DFT results

## C10H12O3 in P2_1
r2SCAN+rVV10 results
elastic stiffness constant C44: 5.3 GPa
elastic stiffness constant C55: 5.7 GPa
elastic stiffness constant C66: 6.7 GPa
elastic stiffness constant C15: -3.7 GPa
elastic stiffness constant C25: 0.4 GPa
elastic stiffness constant C35: -4.6 GPa

## CrRhAl5 in P4/mmm
DFT-r2SCAN results
elastic stiffness constant C11: 208 GPa
elastic stiffness constant C12: 35.8 GPa
elastic stiffness constant C13: 86.9 GPa
elastic stiffness constant C33: 157 GPa
elastic stiffness constant C44: 82.5 GPa
elastic stiffness constant C66: 37.1 GPa

## CuAu-ordered CuInS2 in P-4m2
DFT-r2SCAN results
elastic stiffness constant C11: 124 GPa
elastic stiffness constant C12: 38.3 GPa
elastic stiffness constant C13: 62.4 GPa
elastic stiffness constant C33: 94.5 GPa
elastic stiffness constant C44: 36.7 GPa
elastic stiffness constant C66: 15.2 GPa

## MgGaO(BO3) in Pnma
DFT-r2SCAN results
elastic stiffness constant C11: 331 GPa
elastic stiffness constant C12: 77.3 GPa
elastic stiffness constant C13: 103 GPa
elastic stiffness constant C22: 256 GPa
elastic stiffness constant C23: 96.1 GPa
elastic stiffness constant C33: 352 GPa